DFT results

Formula & Theory & Electron barrier from the lower sheet into the upper [eV] \\
\hline
CdPSe3 on BiClTe & r²SCAN+rVV10 with HSE06 band edges & 0.572 \\